Calculated properties

We ran r²SCAN+rVV10 on AlV(P₂O₇)₂ (space group P2₁, #4) and found that its heat of formation is -2.53 eV per atom.

We ran r²SCAN+rVV10 on Cs₂HgGeCl₆ (space group Fm3̄m, #225) and found that its heat of formation is -1.54 eV per atom.

We ran r²SCAN+U on NaV3O6 (space group P-1) and found that its heat of formation is -2.43 eV per atom.

We ran HSE06 on CoPd₃ (space group I4/mmm, #139) and found that its heat of formation is -0.29 eV per atom.

When RbKTeO₄ (space group Ama2, #40) is calculated with r2SCAN, the heat of formation is -1.53 eV per atom.

We ran LDA on NbRhPtAg (space group I4̄m2, #119) and found that its heat of formation is -0.35 eV per atom.

When Hf₃GeO₈ (space group P4̄3m, #215) is calculated with r2SCAN, the heat of formation is -3.30 eV per atom.

When Y₃AuAl₃ (space group C2/m, #12) is calculated with r2SCAN, the heat of formation is -0.64 eV per atom.